Calculated properties

* Mg3ZnO4 [Cmmm, no. 65]: PBEsol cell volume 151.0 Å³, number of formula units Z 2
* NaLi5Sn2 [I41/amd]: r2SCAN conventional cell volume 611.8 Å³, number of atoms in the cell 32